Computed values

We ran DFT-r2SCAN on AlSc$_{2}$YC (No. 123) and found that its rigidity modulus is 80.4 GPa, its Young's modulus E is 189 GPa, its Poisson's coefficient ν is 0.17, its ρ is 3.62 g/cc, its bulk modulus (K) is 96.9 GPa and its Ranganathan–Ostoja-Starzewski anisotropy index is 0.07. When MgCa$_{2}$F$_{6}$ (No. 136) is calculated with DFT-r2SCAN, the rigidity modulus is 31.3 GPa, the Young's modulus E is 83.2 GPa, the Poisson's coefficient ν is 0.33, the ρ is 2.88 g/cc, the bulk modulus (K) is 80.6 GPa and the Ranganathan–Ostoja-Starzewski anisotropy index is 2.4. We ran DFT-HSE06 on CuCs$_{3}$Br$_{5}$ (No. 72) and found that its calculated E$_{g}$ (direct) is 1.70 eV. We ran DFT-r2SCAN on CuPdMn$_{2}$N (No. 123) and found that its orbital-resolved DOS at E$_{F}$ for Mn 3d (eV⁻¹ per Mn atom) is 0.36, its orbital-resolved DOS at E$_{F}$ for Pd 4d (eV⁻¹ per Pd atom) is 0.095, its orbital-resolved DOS at E$_{F}$ for Cu 3d (eV⁻¹ per Cu atom) is 0.10 and its orbital-resolved DOS at E$_{F}$ for N 2p (eV⁻¹ per N atom) is 0.038. When Wadsley–Roth VNb$_{9}$O$_{25}$ is calculated with DFT-HSE06, the calculated energy band gap is 3.5 eV. We ran DFT-r2SCAN on Ag2TeS (Cmc21) and found that its mean atomic volume is 25 Å³/atom. We ran DFT-r2SCAN on ZnNiBa (No. 62) and found that its orbital-resolved DOS at E$_{F}$ for Ba 5d (eV⁻¹ per Ba atom) is 0.41, its orbital-resolved DOS at E$_{F}$ for Ni 3d (eV⁻¹ per Ni atom) is 0.32 and its orbital-resolved DOS at E$_{F}$ for Zn 3d (eV⁻¹ per Zn atom) is 0.005. When GeMoO$_{4}$ (No. 198) is calculated with DFT-r2SCAN, the E$_{form}$ is -1.8 eV per atom.